Simulation summary

compound	symmetry	system	method	remark	result	experiment
Lu2SrBaSe6	Cm, no. 8	lattice fixed to that of BaSrSc2Se6	r2SCAN	-	lowest zone-center optical phonon frequency (negative if imaginary) 50.27 cm⁻¹; average high-frequency dielectric constant 6.199; orientationally averaged refractive index in the long-wavelength limit 2.490	-
PbFr2Cl4	I4/mmm, no. 139	-	r²SCAN+rVV10	-	formation energy relative to the convex hull 17 meV per atom; mass per unit volume 4.79 g/cm3; E_form (SOC) -1.877 eV atom⁻¹	-
amorphous Si0.51Sr0.34Al0.15O1.585	-	-	r²SCAN+rVV10	a learned potential made the glass; this method failed its lab check; its conductivities tend to be low	100 K thermal conductivity by the Allen-Feldman (AF) method 0.375 W/(m·K); 150 K thermal conductivity by the Allen-Feldman (AF) method 0.490 W/(m·K); 200 K thermal conductivity by the Allen-Feldman (AF) method 0.568 W/(m·K); 250 K thermal conductivity by the Allen-Feldman (AF) method 0.624 W/(m·K); 400 K thermal conductivity by the Allen-Feldman (AF) method 0.724 W/(m·K); 500 K thermal conductivity by the Allen-Feldman (AF) method 0.760 W/(m·K)	-
SnSi5Ge6	C222	-	HSE06	-	theoretical E_g (direct) 1.025 eV	-
C17H17NO3	P21/m, no. 11	-	r²SCAN+rVV10	-	mean net atomic charge of C from Bader analysis 0.07 e; mean net atomic charge of H from Bader analysis 0.04 e; mean net atomic charge of O from Bader analysis -0.71 e; mean net atomic charge of N from Bader analysis 0.35 e	-
I4/mmm ZrH2(101) on P63/mcm Y5Si3(10-10)	-	-	r²SCAN+rVV10	-	W_sep 2.17 J/m2; minimum distance across the interface d_min 2.11 Å; contact potential difference V_CPD -0.484 eV	-
NbIn	P21/m	-	PBEsol	-	V/N 19.1 A^3/atom	-
Sc3AsTe3(100) surface	I4132, no. 214	-	r²SCAN+rVV10	-	γ_surf 0.59 J/m2	-
gamma-PdCl2	P21/c, no. 14	-	r²SCAN+rVV10 shifted to the HSE06 gap	-	n_b(589 nm) 2.29; index of refraction for 589 nm light polarized perpendicular to the bc-plane 2.31; index of refraction along c at a wavelength of 589 nm 2.89	refractive index 2.5 (monoclinic, at 589 nm, greatest principal value), refractive index 2.04 (monoclinic, at 589 nm, middle principal value)
Ag3Sc3TiSe8	R-3m	-	r2SCAN	-	mean net atomic charge of Ag from Bader analysis 0.47 e; mean net atomic charge of Sc from Bader analysis 1.79 e; mean net atomic charge of Ti from Bader analysis 1.79 e; mean net atomic charge of Se from Bader analysis -1.07 e	-
TiGa2InBr6	P-1, no. 2	-	HSE06	-	theoretical direct band gap 1.34 eV	-
PtMn	Pmma, no. 51	-	PBEsol+DMFT	-	largest long-lived d-shell local moment in the paramagnetic state 3.963 Bohr magnetons; largest instantaneous d-shell magnetic moment 4.063 Bohr magnetons	-